Computed values

## monoclinic InGeF7 (space group P21)
r2SCAN meta-GGA results
shortest Ge–F distance: 1.74 Å
shortest In–F distance: 2.05 Å

## orthorhombic Mn3OF5 (space group Cmmm)
r2SCAN+U results
shortest Mn–O distance: 1.87 Å
shortest Mn–F distance: 2.08 Å

## Sc3Fe4Ge2Si2 (space group Immm)
r2SCAN meta-GGA results
shortest Fe–Si distance: 2.39 Å
shortest Fe–Ge distance: 2.45 Å
shortest Sc–Si distance: 2.77 Å
shortest Sc–Ge distance: 2.82 Å

## tetragonal MnFe2Pd9 (space group P4/mmm)
r2SCAN meta-GGA results
shortest Fe–Pd distance: 2.70 Å
shortest Pd–Pd distance: 2.72 Å
shortest Mn–Pd distance: 2.74 Å

## tetragonal Ba4H4ICl3 (space group P4mm)
r2SCAN+rVV10 results
shortest Ba–H distance: 2.62 Å
shortest Ba–Cl distance: 3.12 Å
shortest Ba–I distance: 3.48 Å

## orthorhombic V2Fe3Zn2 (space group Cmmm)
r2SCAN meta-GGA results
shortest V–Fe distance: 2.48 Å
shortest Zn–Zn distance: 2.54 Å

## rhombohedral Li4MnNp3Se8 (space group R-3m)
r2SCAN meta-GGA results
shortest Mn–Se distance: 2.80 Å
shortest Li–Se distance: 2.82 Å
shortest Np–Se distance: 2.88 Å

## hexagonal Zr3RhCu2Al3 (space group P-62m)
r2SCAN meta-GGA results
shortest Cu–Al distance: 2.52 Å
shortest Rh–Al distance: 2.59 Å
shortest Zr–Rh distance: 2.74 Å

## CaRu2Al9 (space group P6/mmm)
r2SCAN meta-GGA results
shortest Ru–Al distance: 2.46 Å
shortest Ca–Ca distance: 3.25 Å

## tetragonal CrMn2Pt (space group I4/mmm)
r2SCAN meta-GGA results
shortest Cr–Mn distance: 2.71 Å
shortest Mn–Pt distance: 2.71 Å

## monoclinic Tl2Zn2Si8O19 (space group C2)
r2SCAN meta-GGA results
shortest Si–O distance: 1.59 Å
shortest Zn–O distance: 1.90 Å
shortest Tl–O distance: 2.88 Å

## alpha-IrSn4
r2SCAN meta-GGA results
shortest Ir–Sn distance: 2.73 Å